Calculated properties

With HSE06 with spin-orbit coupling, we obtain for Rb4Pd2PoSe2S in Pmm2 an energy gap E_g from the HSE06 hybrid functional with spin–orbit interaction of 0.53 eV, a valence-band-edge spin splitting calculated with HSE06 of 449 meV, a HSE06 k-linear spin-splitting coefficient at the VBM of 1.84 eV Å, a Rashba-like share of the spin pattern at the top of the valence band (HSE06 hybrid functional) of 50 %, a uniaxial share of the spin texture around the valence band maximum, calculated with HSE06 of 100 % and an overall weight of one spin axis in the VB-edge spin texture with the HSE06 hybrid functional of 100 %.